Simulation summary

formula	symmetry	method	result
RbScO2	R-3m	an optimally tuned hybrid with spin-orbit coupling	calculated E$_{gap}$ 5.76 eV
CdCoP$_2$O$_7$	C2, #5	HSE06 hybrid DFT	mean free path above which phonons carry half of the heat at room temperature (Boltzmann transport, HSE06) 4.6 nm; Γ$_{4ph}$/Γ$_{total}$ of heat-carrying modes (300 K, BTE, HSE06) 16.8 %
Fm-3m LiBr(100) on Fddd Sc2S3(001), fit 2	-	r2SCAN+rVV10	work of separation W$_{sep}$ 0.427 J m⁻²; shortest interatomic distance across the interface 2.50 Å; interface dipole -0.0442 eV
Sr2GaBiP	P21/m	r2SCAN+rVV10	unscreened free-carrier plasma energy ħω_p 2.25 eV; smallest eigenvalue of the unscreened plasma frequency tensor 0.74 eV; position of the lowest plasmon resonance 11.89 eV; solar-weighted absorptance of an optically thick sample 65 %; luminous transmittance of a 10 nm thick film 47 %; hyperbolic window width 0.20 eV
Ba$_2$HgF$_6$	P2$_1$/c, #14	r2SCAN meta-GGA	bulk elastic modulus 57 GPa
CsAg(NO$_3$)$_2$	C2/m, #12	r2SCAN meta-GGA	5p orbital population per Cs atom (occupied states) 6.0; occupied Cs 5p band center relative to the valence band maximum -6.46 eV; 4d orbital population per Ag atom (occupied states) 9.9; occupied Ag 4d band center relative to the valence band maximum -1.23 eV; 2p orbital population per N atom (occupied states) 1.8; occupied N 2p band center relative to the valence band maximum -8.30 eV
La2CoCuN	P4/mmm	r2SCAN + SOC	local orbital moment on La for spin quantisation along the a axis -0.001 Bohr magnetons; local orbital moment on Co for spin quantisation along the a axis 0.059 Bohr magnetons; local orbital moment on N for spin quantisation along the a axis 0.002 Bohr magnetons; orbital moment of Co for c-axis magnetisation 0.072 Bohr magnetons; orbital moment of N for c-axis magnetisation -0.002 Bohr magnetons
AgRhF$_4$	C2/c, #15	r2SCAN meta-GGA	rigidity modulus 13.0 GPa; Young's modulus E 35.2 GPa; Poisson's ratio σ 0.36; mass per unit volume 5.53 g/cm³; inverse volume compressibility 33.2 GPa; universal anisotropy 3.3